Simulation summary

crystal; symmetry; case; functional; remark; ω_max(Γ) [1/cm]
NbCuTe2; P2_1/m; -; r2SCAN; without LO-TO splitting; 252
Cd5TeS4; R3m; -; r²SCAN+rVV10; without LO-TO splitting; 296
Nb2CuO6; P2_1/c; -; r²SCAN+U; without LO-TO splitting; 878
ZrZnAl2; P4/mmm; at 1.5 GPa; PBEsol; without LO-TO splitting; 339
LaKTe2; R-3m; -; r²SCAN+D4; without LO-TO splitting; 149
Ca2PdH4; I4/mmm; -; PET-MAD-S 1.6 (machine-learned potential); without LO-TO splitting; 1788
Na4OCl2; I4/mmm; -; PBEsol; without LO-TO splitting; 445
CsErS2; R-3m; -; r²SCAN+rVV10; without LO-TO splitting; 285